r2SCAN+DMFT at 600 K with a fixed double counting predicts that NiPd5Tl2H in P4/mmm (double counting: fixed, bands: r2scan, kelvin: 600) has a magnetic ions' share of the states at the poorer edge of the gap by DMFT, taken as 0 if there is no gap or a wide band sets it of 0.00 %.
DFT (r2SCAN) gives BaHfGe2O7 in C2 (at 300 K) a lattice thermal conductivity (a) of 4.5 W/(m K), a lattice thermal conductivity (b) of 2.7 W/(m K) and a lattice thermal conductivity (c) of 5.0 W/(m K).
PET-OMAD-S (machine-learned potential) predicts that LiSnAs in R-3m, No. 166 (-2% equibiaxial strain in (10-10)) has a lowest optical phonon at the zone centre (negative if imaginary) of 66.44 cm⁻¹.
DFT (r2SCAN) gives CsRu2As2 in I4/mmm a plasma frequency of 3.02 eV, a rms Fermi velocity of 3.94 ×10⁵ m/s, a resistivity times mean free path of 21.8 ×10⁻¹⁶ Ω m², a lowest plasma frequency of 1.35 eV, a highest plasma frequency of 3.57 eV and a resistivity times mean free path along best axis of 15.9 ×10⁻¹⁶ Ω m².
DD-RSH-CAM gives antisite Zr on the Ba sublattice (ZrBa) in perovskite barium zirconium sulfide in Pnma, No. 62 (remark: further charges may be stable) a transition level above valence band (+2/+1) of 1.97 eV and a transition level below conduction band (+2/+1) of 0.02 eV.
PBEsol+DMFT predicts that Pd6AuPt in P4/mmm, No. 123 has a largest lasting moment of a d shell in the paramagnet of 0.102 μB, a largest instantaneous moment of a d shell of 0.740 μB and a mass enhancement of the quasiparticles of 1.146.
PBEsol with spin–orbit coupling gives Sn2Se3 (tin sesquiselenide) in P-3m1, No. 164 an electron phonon coupling lambda of 0.72, a three lowest branches share of lambda of 42 %, a superconducting temperature of 2.7 K, a superconducting temperature anisotropic of 3.0 K, a superconducting temperature by McMillan's formula of 3.0 K and a superconducting temperature by Allen and Dynes formula of 3.1 K.
DFT (LDA) predicts that WO3 (tungsten trioxide) in Pm-3m, No. 221 has a lowest optical phonon at the zone centre (negative if imaginary) of -240.4 cm⁻¹.
r2SCAN+rVV10 gives the (112) face of AgCuHgSnTe4 in I-4, No. 82 (outermost layer Te, subsurface 3 Te) a work function of 5.70 eV.
HISS predicts that Cr3Pt12Al in P4/mmm, No. 123 has a computed band gap of 0.00 eV.
r2SCAN, Reuss's bound at 300 K predicts that Sc2Cu17 in P63/mmc has a Reuss bulk modulus at 300 K by r2SCAN of 131.5 GPa.
r2SCAN with spin–orbit coupling gives Ga2Al2GeO8 in C2/m, No. 12 a valence spin splitting of 0.00 meV, a valence spin splitting coefficient α of 0.00 eV Å, a conduction spin splitting of 0.00 meV and a conduction spin splitting coefficient α of 0.00 eV Å.
r2SCAN+rVV10 predicts that Si33.6Mg1.8O56.3N8.4 glass (remark: a learned potential made the glass; the cells have voids) has a density of 2.44 g/cm³.
MACE-MPA-0 (machine-learned potential) predicts that BaPtZn3 in Pm-3m (remark: without LO-TO splitting) has a highest zone-center phonon frequency of 249 cm⁻¹.
r2SCAN+rVV10 predicts that Rb2Ce2ZrSe6 in C2/m, No. 12 has a mean Bader charge (Rb) of 0.81 e, a mean Bader charge (Ce) of 1.80 e, a mean Bader charge (Zr) of 2.09 e and a mean Bader charge (Se) of -1.22 e.
DFT (r2SCAN) gives Y2O2Te (yttrium oxytelluride) in Fddd, No. 70 a nearest neighbours (Y–O) of 2.28 Å and a nearest neighbours (Y–Te) of 3.22 Å.